Computed values

Sn₅SeTe₄ (#166) | MACE-MPA-0 (machine-learned potential) | cell volume V (hexagonal axes) 948.5 Å³ | number of formula units Z 3
Hf2W (I4/mmm) | DFT-PBEsol | cell volume V 115.6 Å³ | number of formula units Z 2
Nb₂PtS₅ (#12) | DFT (r2SCAN) | cell volume V (32 atoms) 611.2 Å³
CuP₁₅ (#4) | HSEsol | cell volume V 1450 Å³ | number of formula units Z 4 | volume per atom 22.65 Å³
Ta2NbMoCo2 (Fmm2) | DFT-PBEsol | cell volume V 352.9 Å³ | number of formula units Z 4
YOI (#129) | optB88-vdW | cell volume V (6 atoms) 143.8 Å³ | volume per atom 23.96 Å³
Nb₅Pd₄Si₄ (#87) | DFT (r2SCAN) | cell volume V (26 atoms) 401.4 Å³ | volume per atom 15.44 Å³
BiNb₂Ge₂Sb (#99) | PET-OMat-S (machine-learned potential) | cell volume V 120.9 Å³ | number of atoms in the cell 6
Ti4ON (I41md) | r2SCAN+rVV10 | cell volume V 291.8 Å³ | number of formula units Z 4 | volume per atom 12.16 Å³
NiAs-type NiBi | SCAN | cell volume V 76.22 Å³ | number of atoms in the cell 4
Ca₄Te₃Se (#221) | DFT (LDA) | cell volume V (8 atoms) 231.3 Å³
D022 NbPd₃ | DFT-PBEsol | cell volume V 120.0 Å³ | number of formula units Z 2
Y₂Ir₂Cu (#71) | DFT (LDA) | cell volume V (10 atoms) 185.5 Å³
SbAs₃ (#166) | PET-OMat-S (machine-learned potential) | cell volume V (hexagonal axes, 24 atoms) 599.1 Å³ | volume per atom 24.96 Å³
GaB5N3As3 (Cm) | PET-OMAD-S (machine-learned potential) | cell volume V 252.4 Å³ | number of formula units Z 2
Ru₂CuAl₃ (#65) | hybrid DFT (HSE06) | cell volume V 156.7 Å³ | number of formula units Z 2
Ni₄TiSiO₈ (#216) | rigid-ion Morse (force field) | cell volume V (Z = 4) 563.1 Å³
C₁₆H₁₆FN₃O₄ (#2) | r2SCAN+rVV10 | cell volume V (80 atoms) 716.0 Å³
Sc2Pt4GaAl (P-3m1) | DFT (r2SCAN) | cell volume V 136.1 Å³ | number of formula units Z 1 | volume per atom 17.01 Å³
Cs₂As₃ (#69) | SCAN | cell volume V (Z = 8) 1608 Å³ | volume per atom 40.20 Å³
Nb₂Mo₂C₃ (#12) | DFT (r2SCAN) | cell volume V 169.7 Å³ | number of formula units Z 2
Cu₂GaTe₃ (#9) | r2SCAN+rVV10 | cell volume V (24 atoms) 625.7 Å³
Rb6Te2SeS (P3) | DFT (r2SCAN) | cell volume V 416.7 Å³ | number of formula units Z 1 | volume per atom 41.67 Å³
Ti₂C (#162) | optPBE-vdW | cell volume V (Z = 3) 118.5 Å³
TaW2MoP4 (Amm2) | DFT (LDA) | cell volume V (16 atoms) 228.5 Å³
TaSiC2 (Pmm2) | DFT-PBEsol | cell volume V 45.70 Å³ | number of atoms in the cell 4 | volume per atom 11.43 Å³
Ti₂TaW₆ (#12) | hybrid DFT (HSE06) | cell volume V 288.4 Å³ | number of atoms in the cell 18 | volume per atom 16.02 Å³
TiPt₄S₄Se₆ (#156) | r2SCAN+D3(BJ) | cell volume V 306.5 Å³ | number of atoms in the cell 15 | volume per atom 20.43 Å³
Zr₂SnN (#194) | DFT (r2SCAN) | cell volume V (8 atoms) 138.3 Å³
Cd3Zn5S6Te2 (P3m1) | SevenNet-0+D3(BJ) (machine-learned potential) | cell volume V (16 atoms) 378.2 Å³
NbSe₂ (#12) | r2SCAN+D3(BJ) | cell volume V 131.3 Å³ | number of atoms in the cell 6
SrCaCu₂Si₂ (#99) | HSE12s+SOC | cell volume V 125.5 Å³ | number of formula units Z 1